Computed values

* nickel iridium oxide (NiIr2O6) (#150): r²SCAN+U resistivity times mean free path along worst axis 46.3 ×10⁻¹⁶ Ω m², spin polarisation of current -61 %